Calculated properties

With r2SCAN, we obtain for Ti2Co12P7 (P-6, hexagonal) a saturation magnetic polarisation J_s of 0.37 T and a DOS spin polarization at E_F of 35 %.
Calculations on C24H20AsI (I-4, tetragonal) with r²SCAN+rVV10 yield an E_f of 0.04 eV/atom.
With r2SCAN, we obtain for Ag2Ga5 (C2/m) a real part of the dielectric function at 633 nm of -30 and an imaginary permittivity ε″ at 633 nm of 28.
With HSE06, we obtain for Ca3Be3Te2O12 (Ia-3d, cubic) a calculated lowest direct bandgap of 5.38 eV.
Calculations on an In-on-As antisite (In_As) in In3AsSe6 (P-1, triclinic) (in the growth that favours it most) with r²SCAN+rVV10 with HSE06 band edges (remark: further charges may be stable) yield a formation energy ΔE_f with the Fermi level at the center of the bandgap of 0.19 eV.
Calculations on CsLiAg2Br4 (I222) with r²SCAN+SOC yield a spin splitting of the valence band of 0.00 meV and a conduction band spin-splitting energy of 0.00 meV.
Calculations on ordered AgScS0.5Se1.5 (C2, monoclinic) with HISS yield a calculated energy gap of 2.97 eV.
Calculations on L12 PtNi3 (+3.6% shear strain between [110] and [001]) with MVS yield a net magnetic moment μ of 0.73 Bohr magnetons per atom. Experiment gives unstrained PtNi3 (Cu3Au type (L1_2), ordered, Pm-3m) a saturation moment per atom of 0.38 μB (annealed, ordered; extrapolated to 0 K).